Simulation summary

Formula  Symmetry  Theory  Photon-energy span of the hyperbolic band [eV]  C*_ab  Perceptual lightness L*  CIE a*  Color coordinate b*  Minimum plasma energy over polarizations [eV]
Tl3HfS2  R3m, rhombohedral  r2SCAN+rVV10  0.19  17  81  2  17  1.79